Calculated properties

With DFT (r2SCAN), we obtain for Ca4MgSi2N6 (Fddd) (remark: without LO-TO splitting) a maximum zone-center phonon frequency (no LO-TO splitting) of 939 1/cm.

Calculations on MgIr2O6 (P42/mnm) with DFT (r2SCAN) (remark: without LO-TO splitting) yield a maximum zone-center phonon frequency (no LO-TO splitting) of 747 1/cm.